formula	space group	functional	result
Mg₃Rh₄Ti	P4/mmm, tetragonal	PBEsol+DMFT	Sommerfeld parameter γ 7.960 mJ/(mol K²)
GeSc₆	C2/m, monoclinic	PET-OMat, harmonic, on a structure that the potential relaxed and DFT didn't	upper-to-lower edge frequency ratio of the lowest phonon band gap (machine-learning potential, 1 if no gap) 1; zero-point vibrational energy (ZPVE) from a machine-learning interatomic potential 29.3 meV per atom; MLIP vibrational entropy S_vib at 298 K 236.6 J/(mol K)